DFT results

Crystal; Space group; System; Functional; Result
ZnCoAl4O8; F-43m; -; r2SCAN+U; "Néel transition temperature 1.9 K; mean-field critical temperature 5.9 K; asymptotic Curie temperature -18 K"
Bi2Te3; C2/m, No. 12; Pb substitutional on Bi, crystallographic site 4i, (x, y, z) = (0.23, 0, 0.69); HSE06; "E(+1/-1) - E_VBM 0.36 eV; E_CBM - E(+1/-1) 0.18 eV"
ScTi9N9; P-1, No. 2; -; r2SCAN; "mean interband contribution to Im ε between 800 and 2500 nm 53.6; spectrally averaged (700–1350 nm) volume-normalised absorption of a small nanosphere in water 3.9 μm² per μm³; spectrally averaged (400–700 nm) volume-normalised absorption of a small nanosphere in water 34.9 μm² per μm³"
ScNi5B2; Immm, No. 71; -; r2SCAN; "electric field gradient (EFG) V_zz at scandium nuclei -1.26 ×10²¹ V/m²; η of the EFG at Sc 0.30; magnitude of e²qQ/h at the Sc site 6.69 MHz; highest nuclear quadrupole resonance frequency of scandium 1.42 MHz; electric field gradient (EFG) V_zz at boron nuclei 0.55 ×10²¹ V/m²; η of the EFG at B 0.46"